Simulation summary

crystal; symmetry; theory; remark; static dielectric constant
AgTlGeSe4; I-4; r2SCAN; doubtful; 14.3